SevenNet-0 (machine-learned potential) predicts that ordered MnZr0.5Ti0.5O3 [R3, no. 146] has a unit cell volume (hexagonal axes, 30 atoms) of 360.3 Å³ and a volume per atom of 12.01 Å³.
DFT (r2SCAN) gives V5GaC2 [Immm] a cell volume (16 atoms) of 181.0 Å³.
DFT (r2SCAN) gives Ca4Ir7As6 [Im-3m] a volume of the conventional unit cell of 580.4 Å³ and a number of formula units Z of 2.
DFT (r2SCAN) gives C15 TaCr2 a cell volume V of 327.6 Å³ and a number of formula units Z of 8.
EAM (force field) gives Mo12Pt2AgAl [P2/m, no. 10] a conventional cell volume of 260.2 Å³, a number of atoms in the cell of 16 and a volume per atom of 16.26 Å³.
r²SCAN+rVV10 predicts that Na2ScIn3Te6 [P-3m1, no. 164] has a unit cell volume of 351.0 Å³, a number of formula units Z of 1 and a volume per atom of 29.25 Å³.
r²SCAN+D4 gives YZrCl7 [R3, no. 146] a unit-cell volume (hexagonal axes, 27 atoms) of 798.4 Å³ and a volume per atom of 29.57 Å³.
PET-OMat-S (machine-learned potential) predicts that CoCu5Al [I4mm, no. 107] has a unit cell volume (Z = 2) of 169.3 Å³ and a volume per atom of 12.09 Å³.
DFT (r2SCAN) predicts that NaMg2InSe4 [Aem2] has a unit cell volume of 900.8 Å³ and a number of formula units Z of 4.
DFT-PBEsol predicts that GeCoSi [F-43m, no. 216] has a unit cell volume (12 atoms) of 161.7 Å³.
EAM (force field) predicts that Mg2Cu [P6222, no. 180] (remark: doubtful: it relaxed to a cell whose proportions differ from the given one's by over 8%) has a cell volume V (Z = 6) of 352.8 Å³.
PET-OMat-S (machine-learned potential) predicts that ordered Mg0.75Zn0.25InAsSe [R3m, no. 160] has a cell volume (hexagonal axes, 48 atoms) of 1350 Å³ and a volume per atom of 28.12 Å³.
DFT (r2SCAN) predicts that lithium uranyl phosphate [P-1, no. 2] has a conventional cell volume (Z = 2) of 265.0 Å³ and a volume per atom of 14.72 Å³.
r²SCAN+rVV10 predicts that PbCu2SiS4 [P3121, no. 152] has a unit cell volume of 472.3 Å³ and a number of atoms in the cell of 24.
r²SCAN+rVV10 gives In2SeS [P212121, no. 19] a volume of the unit cell of 405.6 Å³ and a number of formula units Z of 4.
optB86b-vdW predicts that TiSnS2Se2 [P3m1] has a volume of the unit cell (Z = 1) of 135.6 Å³.
DFT (LDA) predicts that BaYAgSe3 [Cmcm] has a cell volume V (24 atoms) of 604.1 Å³ and a volume per atom of 25.17 Å³.
DFT-PBEsol predicts that Zr2S3 [C2/m, no. 12] has a unit cell volume of 393.0 Å³ and a number of formula units Z of 4.
rVV10 predicts that Hf3TeSe8 [R-3m, no. 166] has a unit-cell volume (hexagonal axes, 36 atoms) of 980.9 Å³ and a volume per atom of 27.25 Å³.
DFT-PBEsol gives AgCuIn2S4 [I-42m, no. 121] a unit cell volume of 355.5 Å³, a number of formula units Z of 2 and a volume per atom of 22.22 Å³.
r²SCAN+rVV10 predicts that Cr3TeBr7 [P3m1, no. 156] has a cell volume V (11 atoms) of 293.1 Å³.
DFT (LDA) gives AgIn2 [C2/m, no. 12] a cell volume of 125.5 Å³ and a number of atoms in the cell of 6.
DFT (r2SCAN) gives Tl3AuTeO5 [P-1, no. 2] a volume of the unit cell (Z = 2) of 355.8 Å³.
DFT (r2SCAN) predicts that SrIr2As2 [I4/mmm, no. 139] has a cell volume of 202.0 Å³, a number of atoms in the cell of 10 and a volume per atom of 20.20 Å³.
PET-MAD-S 1.6+D3(BJ) (machine-learned potential) gives Ba4TeSe3 [R-3m, no. 166] a conventional cell volume (hexagonal axes) of 901.1 Å³, a number of formula units Z of 3 and a volume per atom of 37.54 Å³.
DFT (r2SCAN) predicts that Cs2Sc2Sn3O10 [C2/m, no. 12] has a unit-cell volume (Z = 2) of 501.8 Å³.
DFT (r2SCAN) gives Y4Al3Sn [Pmm2, no. 25] a unit cell volume (Z = 1) of 207.9 Å³ and a volume per atom of 25.99 Å³.
DFT (LDA) gives CuS [P63mc] a unit-cell volume (Z = 8) of 264.5 Å³.
MEAM (force field) gives CoAl3 [P4/mmm, no. 123] a unit-cell volume of 56.37 Å³ and a number of atoms in the cell of 4.
DFT (r2SCAN) gives Ti4Nb5In2 [C2/m, no. 12] a unit cell volume (Z = 2) of 400.4 Å³.
SevenNet-0 (machine-learned potential) predicts that VRuO3 [P-1, no. 2] has a cell volume V of 106.2 Å³ and a number of formula units Z of 2.
DFT-PBE gives diniobium carbide [P-3m1, no. 164] a cell volume of 42.44 Å³ and a number of atoms in the cell of 3.